DFT results

| crystal | symmetry | method | E_above_hull [meV per atom] | E_coh per atom [eV/atom] | volumetric mass density [g/cm^3] | formation energy E_f calculated with spin–orbit coupling (SOC) [eV/atom] |
|---|---|---|---|---|---|---|
| RaPbSn | P3m1 | DFT (r2SCAN) | 7 | 3.10 | 7.76 | -0.593 |
| Rb2SrCd2Te4 | C2/m | r2SCAN+rVV10 | 0.0 | 2.97 | 4.94 | -1.151 |